First-principles data

## orthorhombic BaCO3 (Pnma), V_C^{0} defect, C-rich
DFT-r2SCAN results
change of net moment: 0.0 μB

## Ag2Cr2O7 (P-1), V_Cr^{0} defect, site 2i at 0.3 0.66 0.69, Cr-rich
DFT-r2SCAN results
change of net moment: 0.0 μB

## Be2Ge2As3P (C2), neutral Ge vacancy, Ge-rich
DFT-r2SCAN results
remark: ends as As on Ge's site beside a vacancy of As
change of net moment: 0.0 μB

## β-HgCrO4, V_Hg^{0} defect, Hg-rich
DFT-r2SCAN results
change of net moment: 0.0 μB

## YCrTeO6 (P-31c), V_O^{0} defect, O-rich
r2SCAN+U results
change of net moment: 0.0 μB

## SrTiO3 (Imma), V_Ti^{0} defect, Ti-rich
DFT-r2SCAN results
change of net moment: 0.0 μB